DFT results

At the r²SCAN level, AtLa3O4 in P4/mmm shows a unit cell volume (Z = 1) of 172.2 Å³. At the PBEsol level, Cu3RbSSe in P3m1 shows a conventional cell volume of 151.3 Å³ and a number of formula units Z of 1. At the PBEsol level, intermetallic La3Zn2Al in P4/mmm shows a unit cell volume of 152.9 Å³ and a number of formula units Z of 1. According to r²SCAN, ruthenium cobalt nickel germanide (RuCo3Ni4Ge4) in P3m1 has a unit-cell volume (12 atoms) of 142.6 Å³ and a volume per atom of 11.88 Å³. According to PET-MAD-S 1.6 (machine-learned potential), intermetallic HfPd2Mg in P63/mmc has a unit-cell volume of 140.0 Å³ and a number of atoms in the cell of 8. According to r²SCAN, InSe2Sn2Te in Imm2 has a volume of the unit cell of 345.2 Å³ and a number of atoms in the cell of 12. At the GFN1-xTB (tight binding) level, ordered InP0.75As0.25 in Cm shows a volume of the conventional unit cell of 430.7 Å³, a number of atoms in the cell of 16 and a volume per atom of 26.92 Å³. At the PBEsol level, CaPbHf2O6 in Pmm2 shows a unit-cell volume (Z = 1) of 139.8 Å³. According to r2SCAN+D3(BJ)-ATM, WC-type ZrSe in P-6m2 has a unit cell volume of 39.78 Å³, a number of atoms in the cell of 2 and a volume per atom of 19.89 Å³. According to LDA, Hg3STe2 in Imm2 has a volume of the conventional unit cell (12 atoms) of 365.2 Å³. At the r²SCAN level, TaVNi in Imma shows a volume of the conventional unit cell (12 atoms) of 165.5 Å³ and a volume per atom of 13.79 Å³. At the PBE+D3(BJ) level, strontium silicide (SrSi) in Cmcm shows a unit cell volume (8 atoms) of 213.1 Å³. At the r2SCAN+U level, calcium titanium oxide (CaTiO3) in R-3 shows a unit-cell volume (hexagonal axes, 30 atoms) of 363.9 Å³. At the r²SCAN level, alpha-BeBr2 shows a unit cell volume (Z = 4) of 344.4 Å³. At the PET-OMat-S (machine-learned potential) level, palladium nickel germanide (PdNiGe2) in Pmc21 shows a conventional cell volume (8 atoms) of 120.9 Å³ and a volume per atom of 15.11 Å³. According to PET-OMat-S (machine-learned potential), Na2PdAs2 in Cmcm has a unit-cell volume (20 atoms) of 466.2 Å³. According to r2SCAN+rVV10, potassium barium phosphide (K4BaP2) in R-3m has a volume of the conventional unit cell (hexagonal axes) of 681.5 Å³ and a number of atoms in the cell of 21. At the SG4 level, Co3Ge2Si2 in Cm shows a unit-cell volume of 180.4 Å³, a number of atoms in the cell of 14 and a volume per atom of 12.88 Å³. At the LDA level, CsCl-type LaIn in Pm-3m shows a cell volume (Z = 1) of 57.19 Å³ and a volume per atom of 28.60 Å³. At the LDA level, In4SSe2Te in P3m1 shows a volume of the conventional unit cell of 228.0 Å³, a number of formula units Z of 1 and a volume per atom of 28.50 Å³. At the r²SCAN level, strontium magnesium phosphide (SrMg2P2) in P-3m1 shows a cell volume V (5 atoms) of 115.8 Å³. According to r²SCAN, intermetallic BaCuIn4 in Cmcm has a unit-cell volume (Z = 4) of 617.0 Å³ and a volume per atom of 25.71 Å³. According to PET-OMat-S (machine-learned potential), MoN2O2Sc2 in P-6m2 has a cell volume V (Z = 1) of 86.81 Å³ and a volume per atom of 12.40 Å³. At the LDA level, Mg2SSe in P-4m2 shows a volume of the unit cell of 95.77 Å³ and a number of formula units Z of 1.